* barium manganese zinc fluoride (BaMnZnF$_6$) (P312): hybrid DFT (HSE06) unit cell volume 146.5 Å³, number of formula units Z 1, volume per atom 16.28 Å³
* LaGe$_2$TaO$_8$ (I-4m2): DFT (PBEsol) volume of the unit cell (Z = 2) 305.9 Å³
* In5Sc3N8 (Cmm2): DFT (PBEsol) conventional cell volume 480.1 Å³, number of formula units Z 2
* CsK$_3$Lu$_4$Hf$_4$O$_{16}$ (C2/m): DFT (r2SCAN) unit-cell volume 1015 Å³, number of formula units Z 2
* BaSrPb$_6$ intermetallic (Fm-3m): DFT (r2SCAN) volume of the unit cell 1035 Å³, number of formula units Z 4
* post-perovskite magnesium metagermanate (Cmcm): DFT (PBEsol) unit-cell volume (Z = 4) 183.3 Å³, volume per atom 9.164 Å³
* strontium platinum germanide (Sr$_3$Pt$_2$Ge$_4$) (C2/m): DFT (r2SCAN) unit cell volume 442.3 Å³, number of formula units Z 2
* NbLiCu$_4$ intermetallic (F-43m): DFT (PBEsol) volume of the conventional unit cell (Z = 4) 309.8 Å³
* lead tungsten oxide (PbWO$_4$) (I4$_1$/amd): DFT (r2SCAN) volume of the unit cell (24 atoms) 416.2 Å³, volume per atom 17.34 Å³
* Cu2ScGaO4 (Imm2): DFT (PBEsol) unit cell volume 376.2 Å³, number of atoms in the cell 32
* Sc$_2$Ti$_3$CN$_4$ (R-3m): DFT (PBEsol) unit cell volume (hexagonal axes) 301.5 Å³, number of atoms in the cell 30
* Ag$_5$Au$_5$In intermetallic (P-1): DFT (r2SCAN) volume of the conventional unit cell (11 atoms) 202.7 Å³